When wurtzite cadmium telluride is calculated with PBE+D3, the volume of the conventional unit cell is 139.6 Å³, the number of atoms in the cell is 4 and the volume per atom is 34.89 Å³. We ran r²SCAN+rVV10 on SrN2 (space group I4/mmm) and found that its volume of the conventional unit cell is 89.58 Å³, its number of formula units Z is 2 and its volume per atom is 14.93 Å³. We ran GFN1-xTB (tight binding) on MoSSe (space group P-3m1, No. 164) (remark: doubtful: it relaxed to a cell whose proportions differ from the given one's by over 8%) and found that its volume of the conventional unit cell is 114.0 Å³, its number of formula units Z is 2 and its volume per atom is 19.00 Å³. We ran PBEsol on SnGePb3 (space group R3m) and found that its volume of the conventional unit cell (hexagonal axes, Z = 6) is 1081 Å³.